Within DFT-LDA, AuAg2Sn3 (space group Cmmm) is found to have a cell volume (Z = 2) of 245.0 Å³.
Within GGA-PBEsol, Ca2Li4Zn3Ga (space group P-4m2) is found to have a cell volume (10 atoms) of 198.8 Å³.
Within r2SCAN+U, CaCo5O10 (space group P-1) is found to have a unit cell volume of 1204 Å³ and a number of formula units Z of 8.
Ti4Cu8Al3Sn (space group Pm-3m) was studied in r2SCAN meta-GGA, where its unit cell volume equals 220.5 Å³ and its number of atoms in the cell equals 16.
Bi2SbS3 (space group P3m1) was studied in DFT-LDA, where its volume of the unit cell (12 atoms) equals 302.5 Å³.
Within r2SCAN meta-GGA, Y4Ir4Ga (space group C2/m) is found to have a cell volume V (Z = 2) of 376.9 Å³.
Within r2SCAN meta-GGA, Mo3MnIr4 (space group Cmmm) (remark: doubtful) is found to have a cell volume V (16 atoms) of 233.3 Å³.
Within MACE-MPA-0 (machine-learned potential), α-PbO2-type GeO2 (space group Pbcn) is found to have a conventional cell volume (12 atoms) of 114.7 Å³.